Calculated properties

Q: What does DFT (PBEsol) give for Gd2S3-type Y₂O₃ (Pnma, orthorhombic)?
A: The cell volume is 250.6 Å³ and the number of atoms in the cell is 20.

Task: estimate the DFT (PBEsol) result for rock-salt RbH (Fm-3m).
Answer: cell volume (8 atoms) 208.2 Å³

Task: estimate the DFT (r2SCAN) result for tetragonal Hf₂TiTaN (P4/mmm, tetragonal).
Answer: cell volume (Z = 1) 82.25 Å³ and volume per atom 16.45 Å³

Task: estimate the DFT (r2SCAN) result for cubic AlW₄Se₈ (F4̄3m, cubic).
Answer: cell volume (Z = 4) 1073 Å³

Q: What does DFT (r2SCAN) give for hexagonal RuSn₈ (P6̄2m, hexagonal)?
A: The cell volume (Z = 1) is 229.9 Å³.

Task: estimate the DFT (r2SCAN) result for orthorhombic Zr₆NbZn₅ (Immm, orthorhombic).
Answer: cell volume (24 atoms) 450.2 Å³ and volume per atom 18.76 Å³

Task: estimate the MACE-MPA-0+D3(BJ) (machine-learned potential) result for HfSiO4 (I41md).
Answer: cell volume (Z = 4) 243.1 Å³ and volume per atom 10.13 Å³

Task: estimate the DFT (r2SCAN) result for rhombohedral V₃Cr₃Ge₂ (R32, rhombohedral).
Answer: cell volume (hexagonal axes, 24 atoms) 297.9 Å³

Q: What does r²SCANh give for tetragonal HgCd₄Te₅ (I4̄, tetragonal)?
A: The cell volume is 701.2 Å³ and the number of formula units Z is 2.

Task: estimate the DFT (PBEsol) result for monoclinic YLuZn₂P₂O₂ (P2/m, monoclinic).
Answer: cell volume (16 atoms) 251.9 Å³

Task: estimate the DFT (LDA) result for monoclinic Nb₂Te₂Se (C2/m, monoclinic).
Answer: cell volume (20 atoms) 433.4 Å³

Q: What does DFT (r2SCAN) give for TlCa6Cl13 (R-3)?
A: The cell volume (hexagonal axes, Z = 3) is 1883 Å³ and the volume per atom is 31.38 Å³.